| Formula | Space group | Theory | Remark | Result |
|---|---|---|---|---|
| ScBiCa2O6 | No. 14 | r2SCAN+rVV10 | - | cell volume (Z = 2) 254.8 Å³; volume per atom 12.74 Å³ |
| CoMnB2 | No. 26 | HSE06 | doubtful: it relaxed to a cell whose proportions differ from the given one's by over 8% | unit cell volume 70.54 Å³; number of formula units Z 2 |
| GaRh5CoMo | No. 47 | HSEsol | - | volume of the unit cell (8 atoms) 103.7 Å³ |
| Pt2B | No. 58 | PBEsol | - | unit cell volume (6 atoms) 77.22 Å³ |
| anti-K2NiF4-type Ca4Sb2O | - | r2SCAN | - | volume of the conventional unit cell (14 atoms) 357.6 Å³; volume per atom 25.54 Å³ |
| Tl2Cs2Br3Cl3 | No. 42 | PBEsol | - | volume of the unit cell 1439 Å³; number of atoms in the cell 40 |
| InGa2AsSb2 | No. 44 | PBEsol | - | cell volume V 341.1 Å³; number of formula units Z 2 |
| shandite Sn2Rh3S2 | No. 166 | LDA | - | unit cell volume (hexagonal axes) 355.7 Å³; number of atoms in the cell 21; volume per atom 16.94 Å³ |
| AgCuSn | I4/mmm | PET-OMAD-S (machine-learned potential) | - | cell volume V (12 atoms) 212.7 Å³ |
| Hg3Cd3STe5 | Pmmm | PBE | - | unit cell volume 331.1 Å³; number of atoms in the cell 12; volume per atom 27.60 Å³ |
| K2NiF4-type Ca2GeO4 | - | TPSS | - | unit cell volume 168.2 Å³; number of formula units Z 2 |
| VZr2HfN4 | No. 8 | r2SCAN | - | unit-cell volume (Z = 2) 181.3 Å³ |
| CuBS2 | No. 4 | LDA | - | cell volume (Z = 2) 117.2 Å³ |
| TiCuNaS3 | No. 62 | r2SCAN+rVV10 | - | cell volume V (24 atoms) 431.3 Å³ |
| Na3Li3Lu4O9 | P21/m | HSE06 | - | unit cell volume (38 atoms) 468.2 Å³; volume per atom 12.32 Å³ |
| AuCuI4 | No. 15 | r2SCAN+rVV10 | - | cell volume V 801.6 Å³; number of atoms in the cell 24; volume per atom 33.40 Å³ |
| InSmBa2Te5 | No. 36 | LDA | - | cell volume V 1227 Å³; number of atoms in the cell 36 |
| Cd3Cu2Mn3 | No. 71 | PET-OMat-S (machine-learned potential) | - | cell volume V 258.1 Å³; number of atoms in the cell 16 |
| PbPt7 | No. 225 | SevenNet-0 (machine-learned potential) | - | volume of the conventional unit cell (32 atoms) 529.7 Å³ |
| BaRu2Xe5F22 | Fmmm | r2SCAN | - | volume of the unit cell (Z = 4) 2278 Å³ |
| Re6V2Zr3Hf | No. 156 | SevenNet-l3i5 (machine-learned potential) | - | volume of the conventional unit cell 208.2 Å³; number of atoms in the cell 12 |
| Ga4NAs3 | No. 8 | PBEsol | - | conventional cell volume 310.6 Å³; number of formula units Z 2 |
| WLuO4 | No. 65 | HSE06 | - | unit cell volume (12 atoms) 150.5 Å³ |
| Cd2ZnSeTe2 | Imm2 | optB88-vdW | - | unit-cell volume 377.4 Å³; number of atoms in the cell 12; volume per atom 31.45 Å³ |
| Al6IrRuFe4 | No. 139 | r2SCAN | doubtful | cell volume (24 atoms) 304.0 Å³ |
| SrZnO2 | P4/mmm | PBEsol | - | unit cell volume 54.98 Å³; number of atoms in the cell 4 |
| NbS2H | No. 160 | HSE06+D3 | - | unit cell volume (hexagonal axes, 12 atoms) 178.1 Å³ |
| Cu2STe | No. 160 | HSE06 | doubtful: it relaxed to a cell whose proportions differ from the given one's by over 8% | unit cell volume (hexagonal axes) 248.2 Å³; number of formula units Z 3 |
| Ag4SiGeSe6 | No. 8 | MACE-MPA-0 (machine-learned potential) | - | unit cell volume 628.9 Å³; number of formula units Z 2; volume per atom 26.20 Å³ |
| HfTi2Rh3Ni2B | Amm2 | PBEsol | - | cell volume V 233.2 Å³; number of atoms in the cell 18 |
| TiMg2N2 | No. 164 | r2SCAN+rVV10 | - | cell volume V 59.90 Å³; number of formula units Z 1 |
| Sc7Bi | Fm-3m | r2SCAN | - | conventional cell volume (Z = 4) 786.6 Å³; volume per atom 24.58 Å³ |